Calculated properties

We ran PET-OMat-S (machine-learned potential) on Fe2O3 [R-3c] and found that its unit cell volume (hexagonal axes, 30 atoms) is 318.9 Å³. We ran PBE+D3 on Ga4SbAs2P [P-42m, #111] and found that its volume of the conventional unit cell is 193.5 Å³, its number of formula units Z is 1 and its volume per atom is 24.19 Å³. When MgHg2ZnTe4 [I-4] is calculated with GGA-PBE, the volume of the unit cell is 545.5 Å³ and the number of atoms in the cell is 16. When BaPdAg2 [R-3m, #166] is calculated with GGA-PBEsol, the conventional cell volume (hexagonal axes, 12 atoms) is 300.6 Å³. When CsNbMoO6 [Ima2, #46] is calculated with r²SCAN, the cell volume is 574.9 Å³, the number of atoms in the cell is 36 and the volume per atom is 15.97 Å³. When KTlCl2 [P-3m1, #164] is calculated with PET-OMAD-S (machine-learned potential), the volume of the unit cell (4 atoms) is 124.2 Å³. When Li2AuAgSn2 [P-6m2, #187] is calculated with RPBE+D3, the unit cell volume is 119.1 Å³ and the number of formula units Z is 1. When Zr3Ti2VPd2 [C2, #5] is calculated with SG4, the unit cell volume is 277.7 Å³ and the number of atoms in the cell is 16.